Calculations on Ag3Rh (P-6m2) (at the lattice parameters of Ru3Rh) with GGA-PBEsol yield a frequency of the lowest Γ-point optical mode (negative values denote imaginary frequencies) of 86.45 cm-1.

Calculations on zinc-blende GaP (F-43m) with GW (G0W0@PBEsol) yield a calculated band-gap energy of 2.0 eV. In the lab, it shows a band gap of 2.2 eV (p-type).

With r²SCAN, we obtain for NbWO4 (P2_1) a maximum local magnetic moment of 0.25 Bohr magnetons, a μ_0M_s of 0.00 T and an energy of the lowest non-ferromagnetic order relative to the ferromagnetic state of -19 meV per magnetic atom.

Calculations on NaLiMgGeO4 (Pc) with r²SCAN yield a volume per atom of 12 A^3/atom.

With r²SCAN, we obtain for Sr2CaCl6 (P-62m) a ΔHf of -2.8 eV atom⁻¹.

With LDA, we obtain for LaB2C2 (P4/mbm) a ΔHf of -0.5 eV atom⁻¹.

Calculations on Ca2Ir2Si (C2/c) with r²SCAN yield a ΔHf of -0.8 eV atom⁻¹.

Calculations on zinc-blende AlP with SCAN yield a calculated band-gap energy of 1.9 eV. As measured, it has a band gap of 2.43 eV (zinc blende, 298 K).

Calculations on LiIr (P-6m2) with PET-OMAD-S (machine-learned potential) yield a ΔHf of -0.2 eV atom⁻¹.

With r2SCAN+rVV10, we obtain for NaYS2 (R-3m) a ΔHf of -2.2 eV atom⁻¹.

Calculations on HfTiN (Pmn2_1) with GGA-PBE yield an electronic density of states near the Fermi level (within about 0.2 eV) of 0.449 states/eV per atom.

With r²SCAN, we obtain for InPS4 (I-4) (remark: doubtful: it includes the strain energy of another functional's geometry) a ΔHf of -0.5 eV atom⁻¹.

With r²SCAN, we obtain for Mg3CoNi2 (Fd-3m) a net spin moment of 0.0 μB/atom.

Calculations on Cs2AuIn (Cmcm) with r²SCAN yield a calculated band-gap energy of 0.0 eV.

With GGA-PBE, we obtain for NbRuRhAl (P4mm) an electronic density of states near the Fermi level (within about 0.2 eV) of 0.665 states/eV per atom and an average Fermi velocity of 4.008 10⁵ m/s.

Calculations on K2NaGdF6 (Fm-3m) with r²SCAN yield a shear modulus of elasticity of 12 GPa and a modulus of elasticity in tension of 34 GPa.